DFT results

crystal	symmetry	method	remark	energy of mixing ΔE_mix (reference states: Cd₃ZnS₄ and Cd₃ZnTe₄, both in space group Pmm2) [meV/atom]
Cd3ZnTe3S	Pmm2	rSCAN	doubtful: it includes the strain energy of another functional's geometry	38.97